Ag3Hg2GaO2 in P-3m1 by r²SCAN → theoretical density 10.92 g/cm³, signed distance to the hull of all other phases (positive above) 37 meV/atom, energy of cohesion 2.93 eV per atom, DOS at the Fermi level 0.18 per eV per atom
BaGaOSb in Pmn2₁, No. 31, NM calculation by r²SCAN → mean atomic volume 26.1 Å³ per atom
YMgGeCl in P3m1 by r²SCAN → theoretical density 3.55 g/cm³, energy of cohesion 3.99 eV per atom
As₄IKO₆ in P6/mmm, No. 191, (0001) slab by r2SCAN+rVV10 → E_vac − E_VBM (semilocal DFT) 6.20 eV, depth of the conduction band minimum below the vacuum level in semilocal DFT 3.17 eV